Simulation summary

Crystal & Symmetry & System & Method & Median phonon MFP for thermal transport [nm] & v_median of heat-carrying phonons [km s⁻¹] & Median phonon lifetime (heat-carrying modes) [ps] \\
\hline
orthorhombic Fe3B & Pnma & at 600 K & r2SCAN meta-GGA & 14 & 3.4 & 3.8 \\
PbBiO₅P & #2 & at 300 K & r2SCAN meta-GGA & 13 & 1.9 & 6.7 \\
WOF₃ & #19 & at 300 K & r²SCAN+U & 19 & 1.9 & 9.8 \\
scandium tellurate & #150 & at 300 K & r2SCAN meta-GGA & 63 & 3.4 & 15 \\
SrBaTe₄ & #125 & at 300 K & r²SCAN+rVV10 & 16 & 1.7 & 8.8 \\
ZrPO4 & Cm & at 300 K & r2SCAN meta-GGA & 34 & 3.3 & 8.2 \\
Sn₃PtS₈ & #166 & at 300 K & r²SCAN+rVV10 & 100 & 3.1 & 27 \\
MoZrO₄ & #12 & at 300 K & r²SCAN+U & 37 & 3.9 & 8.0 \\